Task: estimate the PBE result for ordered In0.8Al0.2P0.8Sb0.2 (Cm, No. 8).
Answer: cell volume (20 atoms) 538.9 Å³ and volume per atom 26.94 Å³

Task: estimate the LDA result for SrYPd2 (P4/mmm, No. 123).
Answer: unit cell volume 87.32 Å³, number of atoms in the cell 4 and volume per atom 21.83 Å³

Task: estimate the MACE-MPA-0+D3(BJ) (machine-learned potential) result for InGa3S4 (Cm, No. 8).
Answer: unit-cell volume 373.7 Å³ and number of formula units Z 2

Task: estimate the r2SCAN result for Zr2TaVGe2 (Immm).
Answer: unit cell volume 212.2 Å³, number of formula units Z 2 and volume per atom 17.68 Å³